## HgSc₂O₄ (C2/m)
r2SCAN results
volume of the conventional unit cell: 198.7 Å³
number of atoms in the cell: 14
volume per atom: 14.19 Å³

## Li₂NbBiO₆ (R3)
PET-OMat-S (machine-learned potential) results
volume of the conventional unit cell (hexagonal axes): 371.6 Å³
number of formula units Z: 3

## La₆TaO₁₂ (R3̄)
r2SCAN+rVV10 results
volume of the conventional unit cell (hexagonal axes): 907.4 Å³
number of formula units Z: 3
volume per atom: 15.92 Å³

## Y₃IrZn₂ (P4/mmm)
PBEsol results
volume of the conventional unit cell: 125.8 Å³
number of atoms in the cell: 6

## Al2SnTe (I-42d)
r2SCAN+D3(BJ) results
volume of the conventional unit cell: 478.2 Å³
number of formula units Z: 4
volume per atom: 29.89 Å³

## SnPb₃SeTe₃ (R3m)
r2SCAN+rVV10 results
volume of the conventional unit cell (hexagonal axes): 772.7 Å³
number of atoms in the cell: 24

## VNi₅ (P6̄2m)
r2SCAN results
volume of the conventional unit cell (6 atoms): 64.19 Å³
volume per atom: 10.70 Å³

## Nd₂ZnTiO₆ (P4/mmm)
PBEsol results
volume of the conventional unit cell (10 atoms): 116.4 Å³
volume per atom: 11.64 Å³

## PdPt₃Ge₂Si₂ (Pm)
MACE-MPA-0 (machine-learned potential) results
volume of the conventional unit cell (Z = 1): 127.1 Å³
volume per atom: 15.89 Å³

## Ag₂ReTcO₈ (I4̄)
PBE results
volume of the conventional unit cell: 356.1 Å³
number of atoms in the cell: 24

## 3R-NbS₂
PBE+D3(BJ) results
volume of the conventional unit cell (hexagonal axes, Z = 3): 166.0 Å³

## LaMn₄In₈ (I4/mmm)
PET-OMat-S (machine-learned potential) results
volume of the conventional unit cell: 502.0 Å³
number of formula units Z: 2